DFT results

Within r²SCAN+rVV10, Cr$_{2}$ZnTe$_{4}$ (#227) is found to have a hull distance of 0.0 meV/atom, a cohesive energy of 3.22 eV atom⁻¹, a total density of states (TDOS) at E$_{F}$ of 0.02 per eV per atom, an unrenormalized Sommerfeld coefficient γ$_{0}$ of 0.42 mJ/(mol K²), a ρ$_{calc}$ of 6.19 g/cc and a formation energy E$_{f}$ calculated with spin–orbit coupling (SOC) of -0.472 eV atom⁻¹.
Sr2InGa2 (P4/mbm) was studied in r2SCAN, where its hull distance equals 138 meV/atom, its cohesive energy equals 2.78 eV atom⁻¹, its total density of states (TDOS) at E$_{F}$ equals 0.75 per eV per atom, its unrenormalized Sommerfeld coefficient γ$_{0}$ equals 8.85 mJ/(mol K²) and its ρ$_{calc}$ equals 5.05 g/cc.
Within r2SCAN, CaTaAs2 (R-3m) is found to have a hull distance of 69 meV/atom, a cohesive energy of 4.84 eV atom⁻¹, a total density of states (TDOS) at E$_{F}$ of 0.49 per eV per atom, an unrenormalized Sommerfeld coefficient γ$_{0}$ of 4.64 mJ/(mol K²), a ρ$_{calc}$ of 7.29 g/cc and a formation energy E$_{f}$ calculated with spin–orbit coupling (SOC) of -0.890 eV atom⁻¹.
Within r2SCAN, Zn$_{4}$PtMg$_{5}$ (#123) is found to have a hull distance of 97 meV/atom, a cohesive energy of 2.26 eV atom⁻¹, a total density of states (TDOS) at E$_{F}$ of 0.27 per eV per atom, an unrenormalized Sommerfeld coefficient γ$_{0}$ of 6.5 mJ/(mol K²), a ρ$_{calc}$ of 5.67 g/cc and a formation energy E$_{f}$ calculated with spin–orbit coupling (SOC) of -0.241 eV atom⁻¹.
Co$_{2}$VTi$_{3}$ (#123) was studied in r2SCAN, where its hull distance equals 34 meV/atom, its cohesive energy equals 4.94 eV atom⁻¹, its total density of states (TDOS) at E$_{F}$ equals 0.90 per eV per atom, its unrenormalized Sommerfeld coefficient γ$_{0}$ equals 12.72 mJ/(mol K²) and its ρ$_{calc}$ equals 6.18 g/cc.
Within r²SCAN+rVV10, Bi$_{3}$In$_{4}$Mg (#2) is found to have a hull distance of 64 meV/atom, a cohesive energy of 2.53 eV atom⁻¹, a total density of states (TDOS) at E$_{F}$ of 0.36 per eV per atom, an unrenormalized Sommerfeld coefficient γ$_{0}$ of 6.80 mJ/(mol K²), a ρ$_{calc}$ of 8.01 g/cc and a formation energy E$_{f}$ calculated with spin–orbit coupling (SOC) of -0.022 eV atom⁻¹.
Ga$_{5}$CoSc$_{6}$ (#65) was studied in r2SCAN, where its hull distance equals 19 meV/atom, its cohesive energy equals 4.20 eV atom⁻¹, its total density of states (TDOS) at E$_{F}$ equals 0.45 per eV per atom, its unrenormalized Sommerfeld coefficient γ$_{0}$ equals 12.7 mJ/(mol K²) and its ρ$_{calc}$ equals 5.14 g/cc.
Within r2SCAN, EuGeTeO$_{6}$ (#149) is found to have a hull distance of 30 meV/atom, a cohesive energy of 4.77 eV atom⁻¹, a total density of states (TDOS) at E$_{F}$ of 0.37 per eV per atom, an unrenormalized Sommerfeld coefficient γ$_{0}$ of 7.92 mJ/(mol K²), a ρ$_{calc}$ of 6.19 g/cc and a formation energy E$_{f}$ calculated with spin–orbit coupling (SOC) of -1.940 eV atom⁻¹.
Cu$_{5}$Mg$_{3}$ (#65) was studied in r2SCAN, where its hull distance equals 116 meV/atom, its cohesive energy equals 3.08 eV atom⁻¹, its total density of states (TDOS) at E$_{F}$ equals 0.30 per eV per atom, its unrenormalized Sommerfeld coefficient γ$_{0}$ equals 5.68 mJ/(mol K²) and its ρ$_{calc}$ equals 5.78 g/cc.
Within r2SCAN, Al$_{4}$La$_{3}$Si$_{6}$ (#164) is found to have a hull distance of 1 meV/atom, a cohesive energy of 4.69 eV atom⁻¹, a total density of states (TDOS) at E$_{F}$ of 0.34 per eV per atom, an unrenormalized Sommerfeld coefficient γ$_{0}$ of 10.5 mJ/(mol K²) and a ρ$_{calc}$ of 4.07 g/cc.
Zr$_{4}$GeTe$_{5}$ (#12) was studied in r²SCAN+rVV10, where its hull distance equals 30 meV/atom, its cohesive energy equals 5.07 eV atom⁻¹, its total density of states (TDOS) at E$_{F}$ equals 0.40 per eV per atom, its unrenormalized Sommerfeld coefficient γ$_{0}$ equals 9.4 mJ/(mol K²), its ρ$_{calc}$ equals 6.52 g/cc and its formation energy E$_{f}$ calculated with spin–orbit coupling (SOC) equals -1.019 eV atom⁻¹.
In$_{4}$Ag$_{3}$ (#191) was studied in r2SCAN, where its hull distance equals 96 meV/atom, its cohesive energy equals 2.57 eV atom⁻¹, its total density of states (TDOS) at E$_{F}$ equals 0.36 per eV per atom, its unrenormalized Sommerfeld coefficient γ$_{0}$ equals 5.95 mJ/(mol K²) and its ρ$_{calc}$ equals 8.54 g/cc.